Calculated properties

Task: estimate the RPBE against the same structure result for FeSi-type PtGa (compare: structure).
Answer: E − E_ref (RPBE, ref: lower-energy structure in the trial report) 32 meV/atom

Q: What does RPBE against the same structure give for calcium thioaluminate (space group I-4) (compare: structure)?
A: The E − E_ref (RPBE, ref: lower-energy structure in the trial report) is 24 meV/atom.

Q: What does RPBE against the same structure give for Mg3In (space group Fm-3m) (compare: structure)?
A: The E − E_ref (RPBE, ref: lower-energy structure in the trial report) is 45 meV/atom.